Calculated properties

We ran r2SCAN+rVV10 on C₅H₁₂MgN₂O₉ (space group P1̄) and found that its Vzz at the Mg nucleus is 0.81 ×10²¹ V/m², its asymmetry parameter η of the Mg EFG tensor is 0.40, its magnitude of the Mg quadrupole coupling constant is 3.92 MHz and its highest pure quadrupole resonance frequency of magnesium is 1.14 MHz.
When Ti₂CBi (space group Pmmn) is calculated with r2SCAN+rVV10, the Vzz at the C nucleus is -0.12 ×10²¹ V/m², the asymmetry parameter η of the C EFG tensor is 0.04, the Vzz at the Bi nucleus is 53.5 ×10²¹ V/m², the asymmetry parameter η of the Bi EFG tensor is 0.35, the magnitude of the Bi quadrupole coupling constant is 546 MHz and the highest pure quadrupole resonance frequency of bismuth is 90.0 MHz.
We ran r2SCAN+rVV10 on Cd₄SeS₃ (space group R3m) and found that its Vzz at the Se nucleus is 3.94 ×10²¹ V/m² and its asymmetry parameter η of the Se EFG tensor is 0.00.
When CaPd₂GaGe (space group P4/nmm) is calculated with DFT (r2SCAN), the Vzz at the Ca nucleus is 0.75 ×10²¹ V/m², the asymmetry parameter η of the Ca EFG tensor is 0.00, the magnitude of the Ca quadrupole coupling constant is 0.739 MHz, the highest pure quadrupole resonance frequency of calcium is 0.158 MHz, the Vzz at the Ga nucleus is -3.11 ×10²¹ V/m² and the asymmetry parameter η of the Ga EFG tensor is 0.00.
We ran DFT (r2SCAN) on Co₂PdPt₃ (space group P4/mmm) and found that its Vzz at the Co nucleus is -5.35 ×10²¹ V/m², its asymmetry parameter η of the Co EFG tensor is 0.00, its magnitude of the Co quadrupole coupling constant is 54.3 MHz and its highest pure quadrupole resonance frequency of cobalt is 11.6 MHz.
We ran r2SCAN+rVV10 on Na₂AgSnCl₆ (space group R3) and found that its Vzz at the Ag nucleus is -0.38 ×10²¹ V/m², its asymmetry parameter η of the Ag EFG tensor is 0.00, its Vzz at the Sn nucleus is -0.20 ×10²¹ V/m² and its asymmetry parameter η of the Sn EFG tensor is 0.00.
When Mg₂TeSe (space group R3̄m) is calculated with DFT (r2SCAN), the Vzz at the Se nucleus is -4.66 ×10²¹ V/m² and the asymmetry parameter η of the Se EFG tensor is 0.00.
We ran DFT (r2SCAN) on Rb₂SrCd₂O₄ (space group C2/m) and found that its Vzz at the Rb nucleus is 7.31 ×10²¹ V/m², its asymmetry parameter η of the Rb EFG tensor is 0.90, its magnitude of the Rb quadrupole coupling constant is 23.6 MHz, its highest pure quadrupole resonance frequency of rubidium is 13.3 MHz, its Vzz at the Sr nucleus is 6.26 ×10²¹ V/m² and its asymmetry parameter η of the Sr EFG tensor is 0.29.
When Sc₈PdAg₂ (space group C2/m) is calculated with DFT (r2SCAN), the Vzz at the Pd nucleus is -5.11 ×10²¹ V/m², the asymmetry parameter η of the Pd EFG tensor is 0.49, the magnitude of the Pd quadrupole coupling constant is 81.5 MHz, the highest pure quadrupole resonance frequency of palladium is 23.4 MHz, the Vzz at the Ag nucleus is -8.45 ×10²¹ V/m² and the asymmetry parameter η of the Ag EFG tensor is 0.32.
We ran DFT (r2SCAN) on Sc₄Ti₂Si₃N₃ (space group C2/c) and found that its Vzz at the Ti nucleus is 1.27 ×10²¹ V/m², its asymmetry parameter η of the Ti EFG tensor is 0.29, its magnitude of the Ti quadrupole coupling constant is 7.60 MHz and its highest pure quadrupole resonance frequency of titanium is 1.61 MHz.
When Pt3AgZn4 (space group Pmmm) is calculated with DFT (r2SCAN), the Vzz at the Ag nucleus is 1.52 ×10²¹ V/m².
We ran DFT (r2SCAN) on Y₂Ir₃PtAl₄ (space group P4̄m2) and found that its Vzz at the Y nucleus is 3.52 ×10²¹ V/m² and its asymmetry parameter η of the Y EFG tensor is 0.27.